Calculated properties

[r2SCAN+rVV10] RbPuSnCl6 [P312]: total magnetic moment = 5.00 μB per formula unit
[r²SCAN] FeZn7 [Fm-3m]: total spin moment per formula unit = 2.5 μB
[r²SCAN] NaYBeF6 [P2_1/m]: total magnetic moment = 0.00 μB per formula unit
[r²SCAN] Cs2RbEuF6 [P2_1/c]: total magnetic moment = 6.0 μB/formula unit
[r²SCAN] ZrTiNbN4 [P2/m]: magnetic moment = 0.00 μB per formula unit
[r²SCAN] ScNb3N6 [C2/m]: magnetic moment = 0.00 μB/formula unit
[r²SCAN] KNaMg3O4 [P-1]: magnetic moment = 0.00 μB per formula unit
[r²SCAN] Li2Hg2S3 [Fmm2]: total spin moment = 0.00 μB/formula unit